At the r2SCAN+U level, LaCr4Am3O12 [Pm] shows a magnetisation of 0.91 T.

According to r2SCAN+rVV10, trigonal GeO2(10-11)/ZrGeO4(001) has a shortest distance across of 1.83 Å.

According to r2SCAN meta-GGA, AgBi5Nb4O18 [Cm] has an electron effective mass of 1.60 electron masses.

According to r2SCAN meta-GGA, Ni5CuGa3 [P63/mcm] has an interband ε2 (0.5 eV) of 85, an interband ε2 (0.75 eV) of 47, an interband ε2 (1 eV) of 30, an interband ε2 (1.25 eV) of 23, an interband ε2 (1.5 eV) of 18 and an interband ε2 (2 eV) of 10.